Within band alignment in G0W0 (on r²SCAN's bands), the (110) surface of tetragonal Ga2SiTe [No. 122] is found to have a G0W0 ionization potential of the most stable surface of 5.52 eV and a surface electron affinity χ at the G_0W_0 level of 3.96 eV.